Simulation summary

Mg3TeSe2 (space group Imm2) was studied in r²SCAN+rVV10, where its cell volume V (12 atoms) equals 339.6 Å³.
ZrRu2O7 (space group P21) was studied in r²SCAN+rVV10, where its volume of the unit cell equals 864.0 Å³, its number of atoms in the cell equals 80 and its volume per atom equals 10.80 Å³.
Within PBE+U, YBiV2O8 (space group I-4m2) is found to have a unit-cell volume (24 atoms) of 343.7 Å³.
Within r²SCAN, WCo2Al (space group P4/mmm) is found to have a volume of the unit cell of 48.00 Å³, a number of atoms in the cell of 4 and a volume per atom of 12.00 Å³.
Within SCC-DFTB (tight binding), lonsdaleite silicon is found to have a unit cell volume (4 atoms) of 81.47 Å³.
Within r²SCAN-L, Mg2Cd4S3Se3 (space group P3m1) is found to have a unit cell volume of 314.6 Å³ and a number of atoms in the cell of 12.
Sc2FePd (space group P4/mmm) was studied in r²SCAN, where its unit cell volume equals 65.02 Å³, its number of atoms in the cell equals 4 and its volume per atom equals 16.26 Å³.
Within GGA-PBEsol, CoPtPdNi (space group Pmmm) is found to have a cell volume of 51.26 Å³, a number of atoms in the cell of 4 and a volume per atom of 12.82 Å³.
Al2RuVO6 (space group P1) was studied in r²SCAN+U, where its unit cell volume (10 atoms) equals 93.50 Å³.
Within r²SCAN, L12 PdCu3 (space group Pm-3m) is found to have a conventional cell volume (Z = 1) of 49.56 Å³.
FeSb (iron monoantimonide) (space group Pmma) was studied in r²SCAN+rVV10, where its unit cell volume (8 atoms) equals 157.0 Å³.
Within GGA-PBEsol, CsRb2TeF (space group P4/mmm) is found to have a unit cell volume (Z = 1) of 173.9 Å³.
KFeNiP2 (space group P4/nmm) was studied in r²SCAN, where its volume of the unit cell equals 190.3 Å³ and its number of formula units Z equals 2.
Within PET-MAD-S 1.6 (machine-learned potential), Ca2BrF3 (space group Pn-3m) is found to have a unit cell volume of 221.3 Å³ and a number of formula units Z of 2.
Li2TaNbO6 (space group R3) was studied in WC, where its unit cell volume (hexagonal axes, 30 atoms) equals 317.4 Å³.
Within r²SCAN, Hf2Pd9Zn (space group P4/mmm) is found to have a cell volume V (12 atoms) of 184.9 Å³.